[LAK] Ti2Ru2NiCuAl2 (space group P-4m2): cell volume = 111.4 Å³, number of formula units Z = 1
[HSE] ZrNiGe (space group Pnma): unit-cell volume = 185.5 Å³, number of atoms in the cell = 12
[PET-OMat-S (machine-learned potential)] Ga2STe2 (space group Imm2): volume of the unit cell = 301.5 Å³, number of formula units Z = 2
[LDA] rock-salt ZrN (space group Fm-3m): volume of the unit cell = 92.68 Å³, number of formula units Z = 4
[r²SCAN] Cs2RbCrF6 (space group Fm-3m): unit cell volume = 771.0 Å³, number of formula units Z = 4
[revPBE] PdHg2Zn (space group Pmm2): unit cell volume (Z = 1) = 77.63 Å³
[HSE06+D3] HfZr2Se6 (space group P-31c): volume of the unit cell (Z = 2) = 464.6 Å³
[r²SCAN] NaInZrF6 (space group P312): cell volume V (Z = 1) = 166.0 Å³
[r2SCAN0] Ti2AlN (space group P63/mmc): cell volume V = 102.3 Å³, number of atoms in the cell = 8
[r²SCAN] LiSrB3S6 (space group Cc): cell volume = 929.3 Å³, number of atoms in the cell = 44, volume per atom = 21.12 Å³
[r²SCAN] SnGe (space group F-43m): conventional cell volume = 229.5 Å³, number of formula units Z = 4, volume per atom = 28.69 Å³
[PBE+D3(BJ)] yttrium chloride (space group C2/m): volume of the unit cell (16 atoms) = 472.4 Å³
[SG4] LiNbRuSi (space group F-43m): cell volume V = 214.1 Å³, number of atoms in the cell = 16
[SevenNet-0 (machine-learned potential)] CuNiSb2 (space group P-3m1): unit-cell volume (Z = 1) = 74.76 Å³
[GGA-PBE] LiIrSn4 (space group I422): unit cell volume (Z = 2) = 250.0 Å³
[r²SCAN] Ag4Au3Cd4 (space group Immm): unit cell volume = 403.0 Å³, number of formula units Z = 2
[r2SCAN-L] Cd4AsPAt2 (space group I-4): unit-cell volume = 552.4 Å³, number of formula units Z = 2
[r²SCAN] Ba18Sr35CdO54 (space group P1): cell volume V = 1986 Å³, number of atoms in the cell = 108
[HSE] BaCdCr2O8 (space group I-4m2): unit cell volume (Z = 2) = 372.3 Å³
[r2SCAN+rVV10] AgTe3 (space group R-3m): volume of the unit cell (hexagonal axes, Z = 3) = 332.3 Å³
[r²SCAN] LiBaCuAs2 (space group I-4m2): volume of the conventional unit cell = 206.4 Å³, number of atoms in the cell = 10
[r²SCAN] CsY4SnSe4 (space group R-3m): conventional cell volume (hexagonal axes) = 861.9 Å³, number of formula units Z = 3, volume per atom = 28.73 Å³
[r²SCAN] Mg3FeO4 (space group Cmmm) (remark: not the ground state): unit-cell volume = 152.0 Å³, number of formula units Z = 2, volume per atom = 9.502 Å³
[GGA-PBEsol] Tl2LiAlH6 (space group Fm-3m): unit cell volume = 469.4 Å³, number of formula units Z = 4
[GGA-PBEsol] MnCo3Al4 (space group P4/mmm): unit cell volume (Z = 1) = 92.41 Å³
[PBE+U] Li4MnNi3O8 (space group R-3m): unit cell volume (hexagonal axes) = 421.9 Å³, number of atoms in the cell = 48
[WC] Ni (space group Fm-3m): volume of the unit cell = 41.75 Å³, number of atoms in the cell = 4
[r²SCAN] PtRu3 (space group Pmmm): volume of the conventional unit cell (4 atoms) = 55.78 Å³
[GGA-PBEsol] SiGe (space group Cm): unit cell volume = 257.3 Å³, number of formula units Z = 6
[PET-MAD-S 1.6 (machine-learned potential)] NaMgAs (space group P4/nmm): conventional cell volume = 136.4 Å³, number of atoms in the cell = 6, volume per atom = 22.73 Å³
[r²SCAN] NbMnCo (space group Cmcm): cell volume (24 atoms) = 324.0 Å³, volume per atom = 13.50 Å³
[BEEF-vdW] Hf2SnBi3 (space group P-4m2): conventional cell volume = 160.0 Å³, number of atoms in the cell = 6, volume per atom = 26.67 Å³